First-principles data

Task: estimate the PET-OMAD-S (machine-learned potential) result for BeMgPN<sub>3</sub> [Cm, monoclinic].
Answer: conventional cell volume (Z = 4) 227.7 Å³

Task: estimate the r2SCAN result for Hg<sub>2</sub>Rh<sub>4</sub>Fe<sub>2</sub>MgH [I4/mmm, tetragonal].
Answer: conventional cell volume (Z = 2) 286.2 Å³

Q: What does HSE06 give for Zn<sub>3</sub>CdS<sub>3</sub>Te [P3m1, trigonal]?
A: The conventional cell volume is 188.1 Å³ and the number of formula units Z is 1.

Task: estimate the SevenNet-l3i5 (machine-learned potential) result for Fe<sub>9</sub>Y<sub>2</sub>La [R-3m, rhombohedral].
Answer: conventional cell volume (hexagonal axes) 569.1 Å³ and number of formula units Z 3

Task: estimate the MACE-MPA-0 (machine-learned potential) result for Zn<sub>3</sub>MgO<sub>4</sub> [P3m1, trigonal].
Answer: conventional cell volume 98.79 Å³ and number of formula units Z 1

Task: estimate the SevenNet-0+D3(BJ) (machine-learned potential) result for GaBi<sub>5</sub>Se<sub>4</sub>Te<sub>5</sub> [P3m1, trigonal].
Answer: conventional cell volume 451.3 Å³, number of formula units Z 1 and volume per atom 30.09 Å³

Q: What does LDA give for WMoS4 [P-3m1]?
A: The conventional cell volume is 202.2 Å³, the number of formula units Z is 2 and the volume per atom is 16.85 Å³.

Q: What does PBEsol give for BiMg2KRbSb [C2]?
A: The conventional cell volume is 798.2 Å³ and the number of formula units Z is 4.

Q: What does HISS+SOC give for BaMg4GeSi2 [P4/mmm]?
A: The conventional cell volume (8 atoms) is 182.5 Å³.

Q: What does vdW-DF2 give for HgSc2SeTe3 [P1]?
A: The conventional cell volume is 271.4 Å³ and the number of atoms in the cell is 7.

Task: estimate the PBEsol result for TlInCdGeTe4 [I222].
Answer: conventional cell volume 473.9 Å³, number of formula units Z 2 and volume per atom 29.62 Å³

Task: estimate the r2SCAN result for IrLa<sub>2</sub>O<sub>6</sub> [P2<sub>1</sub>2<sub>1</sub>2<sub>1</sub>, orthorhombic].
Answer: conventional cell volume 528.8 Å³, number of formula units Z 4 and volume per atom 14.69 Å³

Task: estimate the SevenNet-l3i5 (machine-learned potential) result for LuV2 [P6/mmm].
Answer: conventional cell volume 55.28 Å³ and number of atoms in the cell 3

Q: What does optB88-vdW give for Li2ZnSnSe4 [Pc]?
A: The conventional cell volume (Z = 2) is 402.2 Å³.

Q: What does PET-OMat-S (machine-learned potential) give for AlPt<sub>2</sub>Mn<sub>2</sub>Ti<sub>2</sub>Ge [P-4m2, tetragonal]?
A: The conventional cell volume is 111.0 Å³, the number of atoms in the cell is 8 and the volume per atom is 13.88 Å³.

Task: estimate the r2SCAN result for Er2CuGe6 [Amm2].
Answer: conventional cell volume (Z = 2) 342.2 Å³